DFT results

crystal, symmetry, system, theory, remark, defect formation energy at mid-gap [eV]
Ag1 F4 Na1 Zn1, Imma, "Al on the Zn site, at the defect's most favorable μ limit", r2SCAN with HSE06 band edges, further charges may be stable, 1.16